crystal, functional, interfacial energy γ [J/m²]
PtSi on ZnSe (110), r²SCAN, 1.10
Y on AlGaN2 (0001), r²SCAN, -2.70
TaSi2 on Ge (110), r²SCAN, 1.34
TaAl3 on diamond(001), r²SCAN, 4.13
In on GaAs (110), r²SCAN, 0.250
Os on GaSb(110), r²SCAN, 1.50
Lu on SiGe (100), r²SCAN, -2.91
ZrB2 on 3C-SiC (110), r²SCAN, 3.30
Mg on GaP(001), r²SCAN, 0.00
Y3Ge5 on AlGaN2 (0001), r²SCAN, 0.82
Ca on CdSe (0001), r²SCAN, -4.30
YB2 on InGaAs2(110), r²SCAN, 0.40
Au3In on InAlP2 (001), r²SCAN, 0.34
La3Sn7 on AlSb (001), r²SCAN, -0.19
NbB on 4H-SiC(000-1), r²SCAN, 2.83
VSn2 on diamond (100), r²SCAN, 4.19
"C49-TiSi2 on Si(110), with segregated S", r²SCAN, 1.00
ScRu on Ga2AsP (110), r²SCAN, -0.52
W on GaP (100), r²SCAN, 1.91
LaZn5 on Si(001), r²SCAN, 0.72
TiCo2 on ZnO (10-10), r²SCAN, -0.44
V3Si on O-terminated diamond(001), r²SCAN, -2.41
V3Pd on H-terminated diamond (110), r²SCAN, 1.46